orthorhombic MnK$_2$O$_3$ (No. 63) by r2SCAN+U → ΔE$_f$ -1.79 eV/atom
As8O11 (P1) by r²SCAN → ΔE$_f$ -1.17 eV/atom
MoSeS (R3m) by r2SCAN+rVV10 → net magnetization 0.00 μB/atom
trigonal Co$_2$MnSc (No. 156) by r²SCAN → net magnetization 1.47 μB/atom
orthorhombic NiPdGe$_2$ (No. 26), uniaxial strain ε = -0.75% along [010] by SevenNet-l3i5 (machine-learned potential) → volume 15.1 Å³ per atom
monoclinic AgPS$_3$ (No. 12) by r2SCAN+D4 → ΔE$_f$ -0.19 eV/atom
orthorhombic ordered Mg$_{0.5}$Zn$_{0.5}$S$_{0.5}$Se$_{0.5}$ (No. 25), under biaxial strain of +2.4% in the (010) plane by PW91 → calculated minimum direct band gap 1.798 eV
monoclinic WN (No. 12) by r2SCAN+rVV10 (remark: doubtful: it includes the strain energy of another functional's geometry) → relative energy E$_{rel}$ vs. the NiAs-type polymorph 54.57 meV per atom